| Compound | Space group | Theory | Remark | Result |
|---|---|---|---|---|
| TbNi4Cu | P-6m2 | DFT (r2SCAN) | 4f moments left out | largest atomic magnetic moment 0.38 Bohr magnetons; saturation magnetisation μ_0M_s 0.18 T; modulus of the electron spin polarization P(E_F) 53 %; min(E_non-FM) − E_FM 12 meV per magnetic atom |
| Mo11La12O36 | P1 | r²SCAN+U | - | largest atomic magnetic moment 1.64 Bohr magnetons; saturation magnetisation μ_0M_s 0.00 T; min(E_non-FM) − E_FM -82 meV per magnetic atom |